r2SCAN gives Ti3Sb (Pm-3m) a magnetic moment per formula unit of 0.00 μB.

r2SCAN gives Th3Pt (Cmcm) a net moment per formula unit of 0.00 μB.